{"compound": "tetragonal FeCo₄Ni₈", "space_group": "#87", "method": "DFT (r2SCAN)", "largest site-resolved magnetic moment [Bohr magnetons]": 3.12, "net magnetization [T]": 1.35, "abs(P(EF)) [%]": 61, "energetic preference for ferromagnetism over the lowest-lying alternative ordering [meV per magnetic atom]": 76}
{"compound": "monoclinic CdPdBr₅", "space_group": "#15", "method": "r²SCAN+rVV10", "R(450 nm) [%]": 19, "R(550 nm) [%]": 29, "R(633 nm) [%]": 34, "R(650 nm) [%]": 34}